Computed values

formula & space group & case & method & remark & result & expt. \\
\hline
VRh2Ir8 & C2/m & - & DFT-r2SCAN & - & Re ε$_{r}$ at 633 nm wavelength -24; imaginary part of the dielectric constant at a wavelength of 633 nm 41 & - \\
cubic AlIrTaLi & F$\bar{4}$3m, cubic & - & DFT-r2SCAN & - & a-axis length 6.128 angstrom; density 11.75 g/cm3; mean nearest-neighbor separation 2.654 angstrom; smallest first-neighbour distance of aluminum 2.654 angstrom; longest Al bond length in the first coordination shell 2.654 angstrom & - \\
scheelite WSrO$_{4}$ & - & +0.8% uniaxial strain along [110] & DFT-r2SCAN & - & lattice constant c 11.90 angstrom; density 6.309 g/cm3; mean nearest-neighbor separation 1.918 angstrom; smallest first-neighbour distance of strontium 2.575 angstrom; longest Sr bond length in the first coordination shell 2.638 angstrom; average Poisson strain -0.234 % & unstrained WSrO4 (scheelite, I41/a): a = 5.419, c = 11.955 Å (303 K, X-ray powder diffraction); unstrained WSrO4 (tetragonal, I41/a): density = 6.372 g/cm³ (X-ray) \\
orthorhombic NiYbC$_{2}$ & Amm2, orthorhombic & - & DFT-r2SCAN & - & ΔE$_{f}$ -0.4 eV/atom & - \\
orthorhombic Cu$_{2}$LaSb$_{2}$ & Cmcm, orthorhombic & - & DFT-r2SCAN & - & Drude plasma frequency 4.00 eV; root-mean-square Fermi velocity 7.43 ×10⁵ m/s; interconnect figure of merit ρλ 25.5 ×10⁻¹⁶ Ω m²; minimum plasma frequency 1.35 eV; largest principal plasma frequency 4.92 eV; ρλ product along the best axis 17.8 ×10⁻¹⁶ Ω m² & - \\
triclinic CuAgTl$_{2}$F$_{8}$ & P$\bar{1}$, triclinic & - & r2SCAN+U & - & maximum spin moment within an atomic sphere 0.76 μB & - \\
triclinic GaLu$_{5}$S$_{9}$ & P$\bar{1}$, triclinic & S antisite on the Ga site (S$_{\mathrm{Ga}}$), in the growth that favours it most & r2SCAN with HSE06 band edges & further charges may be stable & E$_{form}$ at the VBM (q = +3) 0.44 eV; E$_{form}$ at the VBM (q = +2) 0.76 eV; E$_{form}$ at the VBM (q = +1) 1.02 eV; E$_{form}$ at the VBM (q = 0) 1.89 eV; E$_{form}$ at the VBM (q = -1) 3.33 eV & - \\
tetragonal GaPt$_{2}$MgSr & I$\bar{4}$m2, tetragonal & - & DFT-r2SCAN & - & bulk modulus B$_{0}$ 90 GPa & - \\
Ti2O2(PO4) & C2/m & - & r2SCAN+U & - & closest P–O contact distance 1.53 angstrom; closest Ti–O contact distance 1.75 angstrom & - \\
tetragonal Sn$_{2}$Ba$_{3}$O$_{7}$ & I4/mmm, tetragonal & - & DFT-r2SCAN & - & elastic shear modulus 69 GPa; Young's modulus (Y) 174 GPa & - \\
LaLuO3/SrSnO3 on PbSnO3(001) & - & - & a dielectric-dependent hybrid + spin-orbit coupling & - & valence band discontinuity ΔE$_{v}$ (positive if higher in LaLuO$_{3}$) 1.016 eV; calculated E$_{g}$(LaLuO$_{3}$) 6.577 eV; calculated E$_{g}$(SrSnO$_{3}$) 4.177 eV & - \\
orthorhombic Hg$_{2}$CdTe$_{3}$ & Cmc2$_{1}$, orthorhombic & - & optB86b-vdW & doubtful: it includes the strain energy of another functional's geometry & energy relative to the composition-weighted average of CdTe and HgTe in their P63mc forms 3.519 meV per atom & - \\
bixbyite In$_{2}$O$_{3}$ & Ia$\bar{3}$, cubic & complex of substitutional Mg on the In site and substitutional Al on the In site (Mg$_{\mathrm{In}}$–Al$_{\mathrm{In}}$) & DFT-HSE06 & the host may rearrange around Al_In–Mg_In(+1) & M$_{tot}$ (q = +1) 2 μB & - \\
rhombohedral Sc$_{7}$PI$_{12}$ & R$\bar{3}$, rhombohedral & - & r2SCAN+rVV10 & - & elastic shear modulus 19 GPa; Young's modulus (Y) 46 GPa & - \\
monoclinic Zn$_{3}$TeS$_{2}$ & Cc, monoclinic & substitutional F on the S site (F$_{\mathrm{S}}$), site 4a at 0.4 0.26 0.64, in the growth that favours it most & r2SCAN with HSE06 band edges & further charges may be stable & defect formation energy E^f for a mid-gap Fermi level 1.10 eV & - \\
rhombohedral Y$_{3}$CeK$_{4}$Se$_{8}$ & R$\bar{3}$m, rhombohedral & - & r2SCAN+rVV10 & - & electron density-of-states effective mass 0.94 m_e; effective density of states in the conduction band at 300 K 2.3e+19 cm^-3; separation between the lowest conduction band and the next one of the same spin 0.00 eV; energy of the opposite-spin conduction band minimum above the CBM 0.04 eV; m*$_{DOS}$,h 18 m_e; 300 K effective density of valence-band states N$_{V}$ 1.9e+21 cm^-3 & - \\
rhombohedral PrRbSe$_{2}$ & R$\bar{3}$m, rhombohedral & - & r2SCAN and r2SCAN+rVV10 & - & high-frequency dielectric constant 5.04; ionic dielectric constant 7.18; refractive index 2.24; n$_{max}$ − n$_{min}$ 0.303; reflectance in the transparent region below the gap 0.147; clamped-ion polarisability 17.9 Å³ per formula unit & - \\
tetragonal ZnZr$_{2}$ScN & P4/mmm, tetragonal & - & DFT-r2SCAN & - & magnitude of e²qQ/h at the Zr site 71.6 MHz; highest-frequency Zr NQR line 21.1 MHz; EFG tensor eigenvalue V$_{zz}$ for Zn -0.77 ×10²¹ V/m²; Zn-site field-gradient asymmetry parameter 0.00; magnitude of e²qQ/h at the Zn site 2.27 MHz; highest-frequency Zn NQR line 0.682 MHz & - \\
AsSeCl & P21/c & - & r2SCAN+rVV10 & - & average volume per atom 26 A^3/atom & - \\
tetragonal BiCa$_{4}$SbO & I4mm, tetragonal & - & r2SCAN + spin-orbit coupling & The undoped crystal's own electrons and holes change the coefficient by 10 μV/K or more up to 10¹⁸ per cm³ at 900 K, and the second set's often at heavier doping and lower temperature too. Those values hang on the gap, and on giving electrons and holes the same relaxation time. r2SCAN usually makes a gap too narrow. HSE06 gives these bands a gap of 1.09 eV & intrinsic Seebeck coefficient at 600 K -86 uV/K; intrinsic Seebeck coefficient at 900 K -54 uV/K & - \\
orthorhombic LaSeO & Cmce, orthorhombic & - & TASK & - & median optical transition energy E$_{med}$ 6.932 eV & - \\
rhombohedral BiCa$_{2}$SbO$_{6}$ & R$\bar{3}$, rhombohedral & - & DFT-r2SCAN & - & static dielectric constant κ 23 & - \\
orthorhombic ScB$_{4}$N$_{5}$ & Imm2, orthorhombic & - & DFT (LDA) & - & average volume per atom 7 A^3/atom & - \\
orthorhombic Zn$_{5}$Rh$_{6}$Si & Immm, orthorhombic & - & DFT-r2SCAN & - & average volume per atom 13 A^3/atom & - \\